First-principles data

When Ca2SnS4 in Pnma is calculated with r2SCAN+rVV10, the highest phonon frequency is 406 cm-1, the highest longitudinal phonon frequency at gamma is 406 cm-1, the mean phonon frequency is 201 cm-1, the Debye temperature of the mean phonon frequency is 385 K, the widest phonon gap is 36 cm-1 and the zero point energy is 37.4 meV/atom.
We ran r2SCAN+rVV10 on Sm(IO3)3·2H2O in P-1 and found that its bulk over shear modulus is 1.64, its longitudinal sound speed is 3.41 km/s, its transverse sound speed is 1.97 km/s, its mean sound speed is 2.19 km/s, its Debye temperature is 281 K and its minimum lattice thermal conductivity is 0.76 W/(m K).
We ran r²SCAN on AgMgPO₄ in P1̄ and found that its hole mass (at 15° from [10−1]) is 2.6 m_e, its hole mass (at 14° from [1−11]) is 3.3 m_e and its hole mass (at 13° from b) is 6.5 m_e.
We ran r2SCAN+rVV10 on CsHo₂Ag₃Te₅ in Cmcm and found that its hole mass (along a) is 0.18 m_e, its hole mass (along c) is 0.61 m_e and its hole mass (along b) is 1.4 m_e.
When BeZn₃S₃Se in R3m is calculated with r²SCAN, the lowest optical phonon at the zone centre (negative if imaginary) is 51.36 cm⁻¹, the mean electronic relative permittivity is 5.525, the long-wavelength refractive index (mean over directions) is 2.350 and the birefringence (extraordinary less ordinary index) is 0.021.
When LuCuO₂ in R3̄m (+2% (101̄0) biaxial strain, out-of-plane dimension fixed) is calculated with MACE-MPA-0 (machine-learned potential), the lowest optical phonon at the zone centre (negative if imaginary) is 101.2 cm⁻¹.
We ran r2SCAN+rVV10 shifted to the HSE06 gap on Tl₄PuS₄ in C2/m and found that its computed onset above band gap is 0.50 eV, its onset of direct absorption at 10 per μm is 2.80 eV, its direct absorption at 589 nm is 7.1 per μm and its efficiency of an ideal solar cell 0.5 μm thick by direct absorption is 19.1 %.
When hcp Ni in P63/mmc (+4.5% shear strain between [1-100] and [11-20]) is calculated with CHGNet 0.3.0 (machine-learned potential), the lowest optical phonon at the zone centre (negative if imaginary) is 124.4 cm⁻¹.